Simulation summary

At the HSE level, V2TaSn in Cmcm shows a frequency of the lowest Γ-point optical mode (negative values denote imaginary frequencies) of 61.17 cm⁻¹. At the SevenNet-0 (machine-learned potential) level, RbZn2BO3Cl2 in R32, #155 shows a frequency of the lowest Γ-point optical mode (negative values denote imaginary frequencies) of 26.07 cm⁻¹. At the GGA-PBEsol level, Fe2Ni9Ge in P4/mmm shows a frequency of the lowest Γ-point optical mode (negative values denote imaginary frequencies) of 109.5 cm⁻¹. At the r²SCAN level, ordered MgS0.5Se0.5 in P-4m2, #115 shows a frequency of the lowest Γ-point optical mode (negative values denote imaginary frequencies) of 108.7 cm⁻¹, a lattice thermal conductivity (κ_xx + κ_yy + κ_zz)/3 at 300 K of 20.85 W/m-K, an in-plane (⊥ c) lattice thermal conductivity at 300 K of 22.42 W/m-K, a c-axis phonon thermal conductivity κ_ph at T = 300 K of 17.71 W/m-K and a mean phonon thermal conductivity κ_ph at 300 K, excluding phonon-isotope scattering of 22.34 W/m-K. According to r²SCAN, InGa2AlSb4 in Amm2 (-3% biaxial strain in the (100) plane, other dimensions held) has a frequency of the lowest Γ-point optical mode (negative values denote imaginary frequencies) of 30.66 cm⁻¹. At the GGA-PBEsol level, GaSbSSe3 in P1, #1 shows a frequency of the lowest Γ-point optical mode (negative values denote imaginary frequencies) of 28.90 cm⁻¹. At the HSE level, TiNbCoSi2 in I-4m2, #119 shows a frequency of the lowest Γ-point optical mode (negative values denote imaginary frequencies) of 96.08 cm⁻¹. According to r²SCAN, Ge3SeTe2 in P3m1, #156 (+2.4% biaxial strain parallel to (0001), zero out-of-plane strain) has a frequency of the lowest Γ-point optical mode (negative values denote imaginary frequencies) of 41.61 cm⁻¹. According to rev-vdW-DF2, InTe in R3m has a frequency of the lowest Γ-point optical mode (negative values denote imaginary frequencies) of 32.26 cm⁻¹. At the GGA-PBEsol level, orthorhombic palladium monosilicide ((100)-plane biaxial strain: -2.4%) shows a frequency of the lowest Γ-point optical mode (negative values denote imaginary frequencies) of 96.83 cm⁻¹. At the MACE-MPA-0 (machine-learned potential) level, Cd2PtO4 in Pbam (on the lattice of Ca2PtO4) shows a frequency of the lowest Γ-point optical mode (negative values denote imaginary frequencies) of 63.22 cm⁻¹. According to PET-MAD-S 1.6 (machine-learned potential), K2CaH3F in Immm, #71 (+1% biaxial strain parallel to (001), zero out-of-plane strain) has a frequency of the lowest Γ-point optical mode (negative values denote imaginary frequencies) of 56.73 cm⁻¹. At the GGA-PBEsol level, ordered In0.6Al0.4P0.2Sb0.8 in R3m, #160 ((0001)-plane biaxial strain: +3%) shows a frequency of the lowest Γ-point optical mode (negative values denote imaginary frequencies) of 27.32 cm⁻¹. According to r2SCAN+rVV10, WSn3S6Te2 in P3m1 has a frequency of the lowest Γ-point optical mode (negative values denote imaginary frequencies) of -93.47 cm⁻¹. According to PET-OMAD-S (machine-learned potential), Hf2HgI2Br2 in C2/m, #12 has a frequency of the lowest Γ-point optical mode (negative values denote imaginary frequencies) of 12.53 cm⁻¹. According to WC, CsNbO3 in P4mm has a frequency of the lowest Γ-point optical mode (negative values denote imaginary frequencies) of 89.26 cm⁻¹. At the PET-OMat-S (machine-learned potential) level, TaNi6In in P-6m2, #187 shows a frequency of the lowest Γ-point optical mode (negative values denote imaginary frequencies) of 89.76 cm⁻¹. At the PET-OMAD-S (machine-learned potential) level, ordered Ba0.5Sr0.5MoO4 in Pm, #6 shows a frequency of the lowest Γ-point optical mode (negative values denote imaginary frequencies) of 40.12 cm⁻¹. According to sX-LDA, rock-salt strontium oxide ([001]–[110] shear strain: +3.6%) has a frequency of the lowest Γ-point optical mode (negative values denote imaginary frequencies) of 237.8 cm⁻¹. According to GGA-PBEsol, CaAl2B2O7 in R32 (at 4 GPa) has a frequency of the lowest Γ-point optical mode (negative values denote imaginary frequencies) of -52.05 cm⁻¹, an average high-frequency dielectric constant of 2.548, a long-wavelength refractive index n_∞ averaged over polarisation directions of 1.596 and an extraordinary minus ordinary refractive index of -0.078. According to r²SCAN, UAsTe in P4/nmm, #129 ((001)-plane biaxial strain: +4.5%) (remark: doubtful) has a frequency of the lowest Γ-point optical mode (negative values denote imaginary frequencies) of 43.32 cm⁻¹. At the r²SCAN level, Zn2HgSe2Te in Cm, #8 ([100]–[010] shear strain: +0.75%) shows a frequency of the lowest Γ-point optical mode (negative values denote imaginary frequencies) of 21.38 cm⁻¹. According to LDA, tin(II) bromide (SnBr2) in C2/m, #12 (-0.75% uniaxial strain parallel to [100]) has a frequency of the lowest Γ-point optical mode (negative values denote imaginary frequencies) of 30.32 cm⁻¹. At the GGA-PBEsol level, Ta2ZrSi6 in C222, #21 shows a frequency of the lowest Γ-point optical mode (negative values denote imaginary frequencies) of 97.85 cm⁻¹, an electron-phonon coupling strength λ of 0.246 and a 300 K electron mean free path of 17.33 nm.